First-principles data

[r2SCAN] orthorhombic TiNiAs (space group Pnma, No. 62): principal EFG component V_zz at the Ti site = 1.37 ×10²¹ V/m², η_Q(Ti) = 0.27, abs(C_Q) for Ti = 8.16 MHz, frequency of the uppermost Ti NQR line = 1.73 MHz, principal EFG component V_zz at the Ni site = 2.01 ×10²¹ V/m², η_Q(Ni) = 0.19
[r2SCAN] RbTlGe2F6 (space group C2/c): principal EFG component V_zz at the Ge site = -18.4 ×10²¹ V/m², η_Q(Ge) = 0.14, abs(C_Q) for Ge = 87.3 MHz, frequency of the uppermost Ge NQR line = 14.5 MHz
[r2SCAN] TeSe3O9 (space group Cc): principal EFG component V_zz at the Te site = -22.0 ×10²¹ V/m², η_Q(Te) = 0.21
[r²SCAN+U] tetragonal PbCrF4 (space group I4/mcm, No. 140): principal EFG component V_zz at the Pb site = 4.18 ×10²¹ V/m², η_Q(Pb) = 0.00, principal EFG component V_zz at the Cr site = 1.03 ×10²¹ V/m², η_Q(Cr) = 0.75, abs(C_Q) for Cr = 3.73 MHz, frequency of the uppermost Cr NQR line = 2.03 MHz
[r2SCAN] Zr3Mn2Ni (space group P4/mmm): principal EFG component V_zz at the Mn site = -1.50 ×10²¹ V/m², η_Q(Mn) = 0.00, abs(C_Q) for Mn = 12.0 MHz, frequency of the uppermost Mn NQR line = 3.60 MHz, principal EFG component V_zz at the Ni site = -2.27 ×10²¹ V/m², η_Q(Ni) = 0.00
[r2SCAN] tetragonal Sr2Au4Ga3Al (space group P-4m2, No. 115): principal EFG component V_zz at the Sr site = 1.28 ×10²¹ V/m², η_Q(Sr) = 0.40, abs(C_Q) for Sr = 9.47 MHz, frequency of the uppermost Sr NQR line = 1.56 MHz, principal EFG component V_zz at the Al site = -1.05 ×10²¹ V/m², η_Q(Al) = 0.00
[r2SCAN] tetragonal La2PdPt4Ga3 (space group P-4m2, No. 115): principal EFG component V_zz at the La site = -4.75 ×10²¹ V/m², η_Q(La) = 0.94, abs(C_Q) for La = 23.6 MHz, frequency of the uppermost La NQR line = 4.58 MHz, principal EFG component V_zz at the Pd site = -1.55 ×10²¹ V/m², η_Q(Pd) = 0.00
[r2SCAN] orthorhombic Y3RhIr2Al2Sn (space group Amm2, No. 38): principal EFG component V_zz at the Rh site = -1.14 ×10²¹ V/m², principal EFG component V_zz at the Al site = 0.90 ×10²¹ V/m², η_Q(Al) = 0.39, abs(C_Q) for Al = 3.20 MHz, frequency of the uppermost Al NQR line = 0.933 MHz
[r2SCAN] monoclinic NiPd2As4 (space group C2/m, No. 12): principal EFG component V_zz at the Ni site = 2.20 ×10²¹ V/m², η_Q(Ni) = 0.23, abs(C_Q) for Ni = 8.63 MHz, frequency of the uppermost Ni NQR line = 4.35 MHz
[r2SCAN] tetragonal Ca2Pd3AgSn4 (space group P-4m2, No. 115): principal EFG component V_zz at the Ca site = 0.82 ×10²¹ V/m², η_Q(Ca) = 0.28, abs(C_Q) for Ca = 0.806 MHz, frequency of the uppermost Ca NQR line = 0.171 MHz, principal EFG component V_zz at the Ag site = 1.78 ×10²¹ V/m², η_Q(Ag) = 0.00
[r2SCAN] orthorhombic SrLaNi2 (space group Amm2, No. 38): principal EFG component V_zz at the Sr site = 2.13 ×10²¹ V/m², η_Q(Sr) = 0.61, abs(C_Q) for Sr = 15.7 MHz, frequency of the uppermost Sr NQR line = 2.54 MHz, principal EFG component V_zz at the La site = 9.00 ×10²¹ V/m², η_Q(La) = 0.48
[r2SCAN] ZrCuAuAl (space group P63mc): principal EFG component V_zz at the Zr site = -3.67 ×10²¹ V/m², η_Q(Zr) = 0.00, abs(C_Q) for Zr = 15.6 MHz, frequency of the uppermost Zr NQR line = 4.69 MHz, principal EFG component V_zz at the Cu site = 0.67 ×10²¹ V/m², η_Q(Cu) = 0.00